First-principles data

Ti4Ni15Pd in No. 123 by r²SCAN => average net Bader charge per Ti atom 1.45 e, average net Bader charge per Ni atom -0.36 e, average net Bader charge per Pd atom -0.39 e
YZn2 in No. 74 by r²SCAN => average net Bader charge per Y atom 1.63 e, average net Bader charge per Zn atom -0.81 e
BaLaRh2Sb2 in No. 164 by r2SCAN+rVV10 => average net Bader charge per Ba atom 1.27 e, average net Bader charge per La atom 1.60 e, average net Bader charge per Rh atom -0.93 e, average net Bader charge per Sb atom -0.51 e
Y4Ir2Ag in No. 166 by r²SCAN => average net Bader charge per Y atom 1.58 e, average net Bader charge per Ir atom -2.63 e, average net Bader charge per Ag atom -1.05 e
HfP2 (hafnium diphosphide) in No. 129 by r²SCAN => average net Bader charge per Hf atom 1.85 e, average net Bader charge per P atom -0.93 e
ordered Ba1.5Sr0.5LaTe3 in No. 12 by r2SCAN+rVV10 => average net Bader charge per Ba atom 1.31 e, average net Bader charge per Sr atom 1.44 e, average net Bader charge per La atom 1.64 e, average net Bader charge per Te atom -1.44 e
Pd15PtZn4 in P4/mmm by r²SCAN => average net Bader charge per Pd atom -0.14 e, average net Bader charge per Pt atom -0.23 e, average net Bader charge per Zn atom 0.58 e
K3Sc3ZrS8 in R-3m by r²SCAN => average net Bader charge per K atom 0.82 e, average net Bader charge per Sc atom 1.89 e, average net Bader charge per Zr atom 2.23 e, average net Bader charge per S atom -1.30 e
rhombohedral erbium oxyfluoride by r²SCAN => average net Bader charge per Er atom 2.26 e, average net Bader charge per O atom -1.41 e, average net Bader charge per F atom -0.84 e
LaMgTl in No. 189 by r²SCAN => average net Bader charge per La atom 1.33 e, average net Bader charge per Mg atom 1.22 e, average net Bader charge per Tl atom -2.55 e
TmFe4Si2 in Pnnm by r²SCAN => average net Bader charge per Tm atom 1.60 e, average net Bader charge per Fe atom -0.07 e, average net Bader charge per Si atom -0.67 e
ScPd6Pb in No. 123 by r²SCAN => average net Bader charge per Sc atom 1.68 e, average net Bader charge per Pd atom -0.39 e, average net Bader charge per Pb atom 0.66 e
K2AgU3Se8 in No. 8 by r2SCAN+rVV10 => average net Bader charge per K atom 0.83 e, average net Bader charge per Ag atom 0.39 e, average net Bader charge per U atom 1.99 e, average net Bader charge per Se atom -1.00 e
Ti2CoIr2PdAl2 in P-4m2 by r²SCAN => average net Bader charge per Ti atom 1.53 e, average net Bader charge per Co atom -0.60 e, average net Bader charge per Ir atom -2.62 e, average net Bader charge per Pd atom -1.10 e, average net Bader charge per Al atom 1.94 e
Cs2CaCe2Se6 in No. 12 by r2SCAN+rVV10 => average net Bader charge per Cs atom 0.80 e, average net Bader charge per Ca atom 1.50 e, average net Bader charge per Ce atom 1.86 e, average net Bader charge per Se atom -1.14 e
FeBr2 (ferrous bromide) in No. 12 by r2SCAN+U+rVV10 => average net Bader charge per Fe atom 1.24 e, average net Bader charge per Br atom -0.62 e
La2Pt4AgAs3 in No. 115 by r²SCAN => average net Bader charge per La atom 1.70 e, average net Bader charge per Pt atom -0.77 e, average net Bader charge per Ag atom -0.01 e, average net Bader charge per As atom -0.10 e
KYVBr6 in No. 163 by r2SCAN+U+rVV10 => average net Bader charge per K atom 0.86 e, average net Bader charge per Y atom 2.10 e, average net Bader charge per V atom 1.36 e, average net Bader charge per Br atom -0.72 e
YCoS3 in No. 62 by r²SCAN => average net Bader charge per Y atom 2.01 e, average net Bader charge per Co atom 0.79 e, average net Bader charge per S atom -0.93 e
Sr2B5O9(OH)·H2O in No. 1 by r²SCAN => average net Bader charge per Sr atom 1.69 e, average net Bader charge per H atom 0.60 e, average net Bader charge per B atom 2.43 e, average net Bader charge per O atom -1.57 e
Zr2(PO4)2(SO4) (zirconium phosphate sulfate) in No. 9 by r²SCAN => average net Bader charge per Zr atom 2.83 e, average net Bader charge per P atom 3.92 e, average net Bader charge per S atom 4.18 e, average net Bader charge per O atom -1.47 e
EuSb2O4Cl in P4/mmm by r²SCAN => average net Bader charge per Eu atom 2.10 e, average net Bader charge per Sb atom 1.96 e, average net Bader charge per O atom -1.32 e, average net Bader charge per Cl atom -0.74 e
ordered TaRuSb0.5As0.5 in No. 6 by r²SCAN => average net Bader charge per Ta atom 1.38 e, average net Bader charge per Ru atom -1.05 e, average net Bader charge per Sb atom -0.13 e, average net Bader charge per As atom -0.54 e
Ti5NiIr4 in P4/mmm by r²SCAN => average net Bader charge per Ti atom 1.50 e, average net Bader charge per Ni atom -1.24 e, average net Bader charge per Ir atom -1.57 e
LiBaLaSe3 in Cmcm by r2SCAN+rVV10 => average net Bader charge per Li atom 0.87 e, average net Bader charge per Ba atom 1.48 e, average net Bader charge per La atom 1.83 e, average net Bader charge per Se atom -1.39 e
Pt5ZnGe in No. 123 by r²SCAN => average net Bader charge per Pt atom -0.33 e, average net Bader charge per Zn atom 0.84 e, average net Bader charge per Ge atom 0.80 e
C6H6O4 in P21/m by r2SCAN+rVV10 => average net Bader charge per C atom 0.53 e, average net Bader charge per H atom 0.06 e, average net Bader charge per O atom -0.88 e
EuAu3In3 in No. 59 by r²SCAN => average net Bader charge per Eu atom 1.43 e, average net Bader charge per Au atom -0.97 e, average net Bader charge per In atom 0.50 e
Ca2Au3InAl4 in P-4m2 by r²SCAN => average net Bader charge per Ca atom 1.42 e, average net Bader charge per Au atom -2.61 e, average net Bader charge per In atom -0.64 e, average net Bader charge per Al atom 1.41 e
Ba2Sr6Pt in No. 225 by r²SCAN => average net Bader charge per Ba atom 0.44 e, average net Bader charge per Sr atom 0.33 e, average net Bader charge per Pt atom -2.84 e
K2PtNp3O12 in No. 166 by r2SCAN+U => average net Bader charge per K atom 0.93 e, average net Bader charge per Pt atom 1.80 e, average net Bader charge per Np atom 2.86 e, average net Bader charge per O atom -1.02 e
ScHfPt4Al2 in No. 187 by r²SCAN => average net Bader charge per Sc atom 1.73 e, average net Bader charge per Hf atom 1.96 e, average net Bader charge per Pt atom -1.92 e, average net Bader charge per Al atom 2.01 e